DFT results

At the r2SCAN meta-GGA level, AgBiOTe (P4/nmm) shows a phonon contribution to the entropy (T = 50 K) of 34.8 J/(mol K), a phonon contribution to the entropy (T = 100 K) of 76.8 J/(mol K), a phonon contribution to the entropy (T = 200 K) of 133.2 J/(mol K), a phonon contribution to the entropy (T = 298 K) of 169.6 J/(mol K), a phonon contribution to the entropy (T = 600 K) of 237.6 J/(mol K) and a phonon contribution to the entropy (T = 1000 K) of 288.0 J/(mol K).

According to r2SCAN meta-GGA, MnPd4Sn (C2/m) has an energy above the hull (EAH) of 57 meV per atom, an energy of cohesion of 4.27 eV per atom, a Fermi-level density of states of 0.33 per eV per atom, a bare linear specific-heat coefficient γb of 4.62 mJ/(mol K²), a crystallographic density Dx of 10.56 g/cm3 and a formation enthalpy with spin-orbit coupling of -0.452 eV per atom.

According to r2SCAN+rVV10, AgCdInS3 (Cm) has a CV,m at 50 K of 55.2 J/(mol K), a CV,m at 100 K of 91.2 J/(mol K), a CV,m at 200 K of 127.2 J/(mol K), a CV,m at 298 K of 138.6 J/(mol K), a CV,m at 600 K of 146.4 J/(mol K) and a CV,m at 1000 K of 148.8 J/(mol K).

At the r2SCAN meta-GGA level, Ni7SbP2 (I4/mmm) shows an energy above the hull (EAH) of 13 meV per atom, an energy of cohesion of 4.58 eV per atom, a Fermi-level density of states of 0.62 per eV per atom, a bare linear specific-heat coefficient γb of 14.6 mJ/(mol K²), a crystallographic density Dx of 8.21 g/cm3 and a formation enthalpy with spin-orbit coupling of -0.386 eV per atom.

According to r2SCAN meta-GGA, Nb4ZnGa (P4/mcc) has an energy above the hull (EAH) of 75 meV per atom, an energy of cohesion of 5.18 eV per atom, a Fermi-level density of states of 0.66 per eV per atom, a bare linear specific-heat coefficient γb of 9.36 mJ/(mol K²) and a crystallographic density Dx of 8.31 g/cm3.

At the PBEsol+DMFT level, D019 Fe3Ga shows an electronic specific heat coefficient of 81.76 mJ/(mol K²).

At the r2SCAN meta-GGA level, SrMg4Ge3 (P4/mmm) shows an energy above the hull (EAH) of 0.0 meV per atom, an energy of cohesion of 3.00 eV per atom, a Fermi-level density of states of 0.10 per eV per atom, a bare linear specific-heat coefficient γb of 1.92 mJ/(mol K²) and a crystallographic density Dx of 3.70 g/cm3.

According to r2SCAN+rVV10, CdS (R3m) has a phonon contribution to the entropy (T = 50 K) of 13.8 J/(mol K), a phonon contribution to the entropy (T = 100 K) of 30.0 J/(mol K), a phonon contribution to the entropy (T = 200 K) of 55.6 J/(mol K), a phonon contribution to the entropy (T = 298 K) of 73.2 J/(mol K), a phonon contribution to the entropy (T = 600 K) of 106.8 J/(mol K) and a phonon contribution to the entropy (T = 1000 K) of 132.0 J/(mol K). Experimentally, CdS (hexagonal, P63mc) has a standard entropy of 68 J/(mol K).

According to r2SCAN meta-GGA, Pt3Ge2 (Cmcm) has an energy above the hull (EAH) of 10 meV per atom, an energy of cohesion of 5.40 eV per atom, a Fermi-level density of states of 0.36 per eV per atom, a bare linear specific-heat coefficient γb of 4.20 mJ/(mol K²), a crystallographic density Dx of 14.99 g/cm3 and a formation enthalpy with spin-orbit coupling of -0.396 eV per atom.

According to r2SCAN meta-GGA, Y11Mg9Zn4 (Cmmm) has an energy above the hull (EAH) of 16 meV per atom, an energy of cohesion of 2.97 eV per atom, a Fermi-level density of states of 0.82 per eV per atom, a bare linear specific-heat coefficient γb of 46.6 mJ/(mol K²) and a crystallographic density Dx of 3.89 g/cm3.

According to PBEsol+DMFT, the (001) facet of Mg4Co (C2/c) (film thickness 7.8 Å) has an electronic specific heat coefficient of 16.650 mJ/(mol K²).

According to r2SCAN meta-GGA, Sr2RhZrO6 (Fm-3m) has an energy above the hull (EAH) of 9 meV per atom, an energy of cohesion of 5.90 eV per atom, a Fermi-level density of states of 0.32 per eV per atom, a bare linear specific-heat coefficient γb of 7.6 mJ/(mol K²) and a crystallographic density Dx of 5.94 g/cm3.

According to r2SCAN+rVV10, amorphous As20Ge14Se66 (remark: a learned potential made the glass) has a S_vib at T = 300 K of 4.96 k_B per atom and an energy of zero-point motion of 27.4 meV per atom.

At the PBEsol+DMFT level, Nb2IrGa3 (R-3m) shows an electronic specific heat coefficient of 7.728 mJ/(mol K²).

According to r2SCAN meta-GGA, KErO2 (R-3m) has a CV,m at 50 K of 17.6 J/(mol K), a CV,m at 100 K of 43.2 J/(mol K), a CV,m at 200 K of 73.6 J/(mol K), a CV,m at 298 K of 85.6 J/(mol K), a CV,m at 600 K of 96.0 J/(mol K) and a CV,m at 1000 K of 98.4 J/(mol K).

At the r2SCAN+rVV10 level, Ni5SnSe2 (I4/mmm) shows an energy above the hull (EAH) of 0.0 meV per atom, an energy of cohesion of 4.46 eV per atom, a Fermi-level density of states of 0.41 per eV per atom, a bare linear specific-heat coefficient γb of 7.76 mJ/(mol K²), a crystallographic density Dx of 7.78 g/cm3 and a formation enthalpy with spin-orbit coupling of -0.282 eV per atom.

At the r2SCAN meta-GGA level, Sr2Mg4AlSn3 (P-4m2) shows an energy above the hull (EAH) of 57 meV per atom, an energy of cohesion of 2.80 eV per atom, a Fermi-level density of states of 0.27 per eV per atom, a bare linear specific-heat coefficient γb of 6.3 mJ/(mol K²), a crystallographic density Dx of 4.01 g/cm3 and a formation enthalpy with spin-orbit coupling of -0.422 eV per atom.

At the r2SCAN meta-GGA level, amorphous Fe84.7B7.8P3.8Si2.8Cu0.7C0.2 (remark: a learned potential made the glass) shows a S_vib at T = 300 K of 3.22 k_B per atom and an energy of zero-point motion of 43.3 meV per atom.

At the r2SCAN meta-GGA level, NbAuAl2 (P4/mmm) shows an energy above the hull (EAH) of 38 meV per atom, an energy of cohesion of 4.71 eV per atom, a Fermi-level density of states of 0.30 per eV per atom, a bare linear specific-heat coefficient γb of 2.80 mJ/(mol K²), a crystallographic density Dx of 8.87 g/cm3 and a formation enthalpy with spin-orbit coupling of -0.474 eV per atom.

According to r2SCAN+U, U2O(PO4)2 (Cmce) has a phonon contribution to the entropy (T = 50 K) of 25 J/(mol K), a phonon contribution to the entropy (T = 100 K) of 82 J/(mol K), a phonon contribution to the entropy (T = 200 K) of 185 J/(mol K), a phonon contribution to the entropy (T = 298 K) of 266 J/(mol K), a phonon contribution to the entropy (T = 600 K) of 447 J/(mol K) and a phonon contribution to the entropy (T = 1000 K) of 599 J/(mol K).

According to r2SCAN meta-GGA, Rb10SrSn12 (I-43m) has a phonon contribution to the entropy (T = 50 K) of 290 J/(mol K), a phonon contribution to the entropy (T = 100 K) of 603 J/(mol K), a phonon contribution to the entropy (T = 200 K) of 975 J/(mol K), a phonon contribution to the entropy (T = 298 K) of 1198 J/(mol K), a phonon contribution to the entropy (T = 600 K) of 1598 J/(mol K) and a phonon contribution to the entropy (T = 1000 K) of 1891 J/(mol K).

According to PBEsol+DMFT, Pt4NiCu5 (P4/mmm) has an electronic specific heat coefficient of 27.68 mJ/(mol K²).

At the r2SCAN meta-GGA level, Eu3Rh4Al12 (P63/mmc) shows an energy above the hull (EAH) of 0.0 meV per atom, an energy of cohesion of 4.55 eV per atom, a Fermi-level density of states of 0.52 per eV per atom, a bare linear specific-heat coefficient γb of 23.4 mJ/(mol K²) and a crystallographic density Dx of 6.07 g/cm3.

At the r2SCAN meta-GGA level, BaNiAl (P213) shows an energy above the hull (EAH) of 233 meV per atom, an energy of cohesion of 3.65 eV per atom, a Fermi-level density of states of 0.73 per eV per atom, a bare linear specific-heat coefficient γb of 5.19 mJ/(mol K²) and a crystallographic density Dx of 4.86 g/cm3.

At the r2SCAN meta-GGA level, CaLaAgF6 (P3) shows a phonon contribution to the entropy (T = 50 K) of 29.7 J/(mol K), a phonon contribution to the entropy (T = 100 K) of 81.0 J/(mol K), a phonon contribution to the entropy (T = 200 K) of 182.7 J/(mol K), a phonon contribution to the entropy (T = 298 K) of 259.2 J/(mol K), a phonon contribution to the entropy (T = 600 K) of 406.8 J/(mol K) and a phonon contribution to the entropy (T = 1000 K) of 520.2 J/(mol K).

At the PBEsol+DMFT level, TaPd (P4/nmm) shows an electronic specific heat coefficient of 2.300 mJ/(mol K²).

At the r2SCAN meta-GGA level, tau-boride V2Co21B6 shows a V(300 K) of 9.72 Å³ per atom, a density at 300 K of 8.28 g/cm3, a static bulk modulus of 239 GPa, a 0 K bulk modulus of 232 GPa, a 300 K bulk modulus of 228 GPa and a Cp(300 K) of 635 J/(mol K).

According to harmonic phonons (r2SCAN, with PBEsol+U's Born charges), CaNi2O4 (Pbcm) has a vib. entropy (298 K, r2SCAN) of 117.6 J/(mol K), a harmonic phonon specific heat Cph at 298 K using the r2SCAN functional of 132.3 J/(mol K), an ω_max(Γ) (r2SCAN, no LO-TO splitting) of 652 cm⁻¹, a largest imaginary phonon frequency (r2SCAN, given as negative, 0 if none) of 0 cm⁻¹, a lowest zone-center optical phonon frequency from r2SCAN (imaginary modes shown as negative) of 100 cm⁻¹ and a mean phonon wavenumber at the r²SCAN level of 371 cm⁻¹.

At the PBEsol+DMFT level, Ru2AuAl3 (Cmmm) shows an electronic specific heat coefficient of 2.730 mJ/(mol K²).

According to r2SCAN meta-GGA, LaScAgGa (F-43m) has an energy above the hull (EAH) of 97 meV per atom, an energy of cohesion of 3.82 eV per atom, a Fermi-level density of states of 0.75 per eV per atom, a bare linear specific-heat coefficient γb of 7.04 mJ/(mol K²) and a crystallographic density Dx of 6.32 g/cm3.

According to r2SCAN meta-GGA, Ag5Sb (C2/m) has an energy above the hull (EAH) of 58 meV per atom, an energy of cohesion of 2.76 eV per atom, a Fermi-level density of states of 0.31 per eV per atom, a bare linear specific-heat coefficient γb of 4.32 mJ/(mol K²), a crystallographic density Dx of 9.78 g/cm3 and a formation enthalpy with spin-orbit coupling of 0.060 eV per atom.

At the r2SCAN meta-GGA level, YNi4Rh (F-43m) shows an energy above the hull (EAH) of 108 meV per atom, an energy of cohesion of 4.93 eV per atom, a Fermi-level density of states of 1.07 per eV per atom, a bare linear specific-heat coefficient γb of 15.06 mJ/(mol K²) and a crystallographic density Dx of 8.81 g/cm3.